According to Stillinger-Weber (force field), cubic CdSe in F-43m, cubic (ε_biax = +1.6% in the (111) plane) has an E_strain of 4.892 meV per atom and a mean in-plane stress σ∥ (positive = tensile) of 1.733 GPa. According to r2SCAN, Ca6ZrO8 in Fm-3m has a formation energy per atom of -3.33 eV/atom.